Q: What does r2SCAN give for monoclinic Pt$_3$Sn$_4$ [C2/m, #12]?
A: The shortest interatomic distance d$_{min}$ is 2.642 Å.